* TaW3 (Immm), (011) slab, top layer Ta, then W: r2SCAN meta-GGA work function 3.80 eV
* GaTeCl (Pnnm), substitutional Si impurity at the Ga site, growth conditions most conducive to defect formation: r2SCAN+rVV10 with HSE06 band edges formation energy with Fermi level at valence band top (charge +1) -0.32 eV, formation energy with Fermi level at valence band top (charge 0) 1.70 eV, formation energy with Fermi level at valence band top (charge -1) 4.04 eV
* calcite LuBO3 (R-3c): DD-RSH-CAM computed band gap 8.86 eV
* BaAl4Se7 (Pc), at 300 K: r2SCAN+rVV10 lattice thermal conductivity (a) 0.57 W/(m K), lattice thermal conductivity (b) 0.49 W/(m K), lattice thermal conductivity (c) 0.47 W/(m K)
* Zr3Ga (Pmmn): DFT-LDA volume 19.6 Å³ per atom
* half-Heusler YAuSn: r2SCAN meta-GGA elastic constant (C11) 143 GPa, elastic constant (C12) 61.9 GPa, elastic constant (C44) 49.6 GPa
* MnSiTe3 (R-3): r2SCAN+rVV10 formation energy -0.29 eV per atom
* LiBaCaCuO4 (Pmmm), 1 + 1 superlattice: r2SCAN meta-GGA hole mass (harmonic mean over directions) 1.033 m_e
* AcTl3 (Pm-3m): r2SCAN meta-GGA interband ε2 (3 eV) 5.4, interband ε2 (5 eV) 5.4
* Ca2CdP2 (Cmc21), hole-type charge carriers: HSE06 + spin-orbit coupling highest power factor over relaxation time (300 K) 7.1 ×10¹⁰ W/(m K² s), highest power factor over relaxation time (600 K) 23 ×10¹⁰ W/(m K² s), highest power factor over relaxation time (900 K) 41 ×10¹⁰ W/(m K² s)
* Sr2Rh4PdSn3 (P-4m2): r2SCAN meta-GGA mean Bader basin volume (Sr) 18.5 Å³, mean Bader basin volume (Rh) 22.8 Å³, mean Bader basin volume (Pd) 20.8 Å³, mean Bader basin volume (Sn) 21.8 Å³
* Sr2NiSi3 (Pmm2), Cu substituting for Ni, 1 in 4: r2SCAN meta-GGA lattice constant a 3.965 Å, lattice constant b 4.711 Å, lattice constant c 7.155 Å, mean distance from the doped site to its 3 nearest neighbours 2.335 Å, change in volume per atom 0.471 %